Simulation summary

With r²SCAN with HSE06 band edges, we obtain for an O monovacancy (V_O) in double perovskite barium indium tantalate (remark: further charges may be stable) a charge-state transition level (2+/1+) referenced to the VBM of 2.98 eV, a charge-state transition level (2+/1+) under the CBM of 2.90 eV, a charge-state transition level (1+/0) referenced to the VBM of 3.07 eV, a charge-state transition level (1+/0) under the CBM of 2.81 eV, a charge-state transition level (0/1−) referenced to the VBM of 5.12 eV and a charge-state transition level (0/1−) under the CBM of 0.76 eV.
With HSE06, we obtain for the complex formed by a substitutional Ca impurity at the Ga site and a Ga monovacancy (Ca_Ga–V_Ga) in gallium mononitride (remark: Ca_Ga–v_Ga(-4) may not be converged; Ca_Ga–v_Ga can rearrange into a lower defect) a charge-state transition level (3−/4−) referenced to the VBM of 2.76 eV and a charge-state transition level (3−/4−) under the CBM of 0.44 eV.